Computed values

Compound; Symmetry; Case; Method; Remark; Result; lab value
TlPuF4; P4/mmm; -; r²SCAN+U; -; "mean Bader charge (Tl) 0.89 e; mean Bader charge (Pu) 2.35 e; mean Bader charge (F) -0.81 e"; -
Sc2Ti2ReAl3; I-4m2, tetragonal; -; r²SCAN+rVV10; doubtful: it includes the strain energy of another functional's geometry; energy of formation -0.4 eV/atom; -
orthorhombic sodium tantalate; Pnma, orthorhombic; 600 K; r²SCAN; -; "lattice thermal conductivity within one 100 nm grain (a) 2.6 W/(m K); lattice thermal conductivity within one 100 nm grain (b) 2.5 W/(m K); lattice thermal conductivity within one 100 nm grain (c) 2.7 W/(m K)"; -
CaMgMo2N6; P1; -1% biaxial strain in the (010) plane; vdW-DF; doubtful: the gap is so narrow that the bands may be inverted; mean electron mass 0.76 m_e; -
Nb3Rh2Pt3; Pmmm; -; r²SCAN; -; "states at the Fermi level per eV per atom of its element (Nb 4d) 0.79; states at the Fermi level per eV per atom of its element (Rh 4d) 0.60; states at the Fermi level per eV per atom of its element (Pt 5d) 0.36"; -
LiNO3·3H2O; Cmcm, orthorhombic; n-type carriers; r²SCAN with spin–orbit coupling; -; "Seebeck coefficient at 300 K (doping 1e+18 per cm³) -645 μV/K; Seebeck coefficient at 300 K (doping 1e+19 per cm³) -447 μV/K; Seebeck coefficient at 300 K (doping 1e+20 per cm³) -254 μV/K; Seebeck coefficient at 300 K (doping 1e+21 per cm³) -89 μV/K"; -
ZrTiRh; P4/nmm, tetragonal; -; r²SCAN; -; energy of formation -0.6 eV/atom; -
Sr2GeO4; P21/c; -; r²SCAN; -; net moment 0.0 μB/atom; -
CoPdZrSi2; F222; -; r²SCAN+rVV10; -; density of states within about 0.4 eV of the Fermi level 0.582 states/eV per atom; -
SrLaAuTeSe2; Cmcm, orthorhombic; -; r²SCAN and r²SCAN+rVV10; -; static permittivity 16; -
Cu2CdS4; I41/a, tetragonal; -; PBEsol; -; volume 18 Å³/atom; -
Gd(SH)2Cl; P21/m, monoclinic; -; r²SCAN+rVV10; -; "mean Bader charge (Gd) 2.02 e; mean Bader charge (H) -0.03 e; mean Bader charge (S) -0.60 e; mean Bader charge (Cl) -0.75 e"; -
HfZr3Sb2P2; P3m1, trigonal; biaxially strained by -1.5% in the (10-10) plane, cell otherwise fixed; HSE06; -; theoretical band gap 0.0 eV; -
Ti4PbC3; P63/mmc, hexagonal; -; r²SCAN; -; "density 7.06 g/cm³; energy above competing phases 9 meV/atom; cohesive energy 6.40 eV/atom; states at Fermi level 0.32 per eV per atom"; -
Sc6In2O; Fm-3m, cubic; -; r²SCAN; -; "field gradient Vzz (Sc) -2.56 ×10²¹ V/m²; field gradient's asymmetry (Sc) 0.00; quadrupole coupling size (Sc) 13.6 MHz; highest NQR line (Sc) 2.91 MHz; field gradient Vzz (In) 0.00 ×10²¹ V/m²; field gradient Vzz (O) 0.00 ×10²¹ V/m²"; -
MgCdBe2Te4; P3m1, trigonal; -; PBEsol; doubtful; mean electron mass 0.18 m_e; -
Sr3PdAl3Si2; P-62m, hexagonal; -; r²SCAN; -; "permittivity at 633 nm (ε1) 4.0; permittivity at 633 nm (ε2) 26"; -
alpha-calcium fluoride; -; -; HSE06; -; electronic permittivity 2.10; electronic permittivity 2.06 (fluorite, at optical frequencies)
iron (Fe); Im-3m, cubic; spin-restricted; r²SCAN; -; energy of formation 1.1 eV/atom; -
TiRhPdCu; Pmmm; -; r²SCAN; -; "elastic constant (C11) 281 GPa; elastic constant (C12) 185 GPa; elastic constant (C13) 157 GPa; elastic constant (C22) 295 GPa; elastic constant (C23) 141 GPa; elastic constant (C33) 294 GPa"; -
CaSnO3; Imma; -; r²SCAN; -; "nearest neighbours (Sn–O) 2.05 Å; nearest neighbours (Ca–O) 2.31 Å"; -
hauerite (manganese disulfide); Pa-3, cubic; -; r²SCAN shifted to the HSE06 gap; -; "refractive index at long wavelengths 2.70; electronic permittivity 7.27; refractive index at 589 nm 3.02; onset of direct absorption at 1 per μm 2.40 eV; theoretical onset above band gap 0.19 eV; onset of direct absorption at 10 per μm 2.60 eV"; refractive index 2.69 (hauerite, at 671 nm), electronic permittivity 6.139 (hauerite, pyrite type, infrared spectrum)
thallium bismuth telluride (TlBiTe2); R-3m, rhombohedral; -; r²SCAN+rVV10; -; mean electron mass 0.15 m_e; -
Sn3PS4F3; R3, rhombohedral; neutral Vac_S (site 2 of 2), 33-atom supercell, referenced to the pure elements; BEEF-vdW; doubtful: it includes the strain energy of another functional's geometry; defect formation energy 0.8 eV; -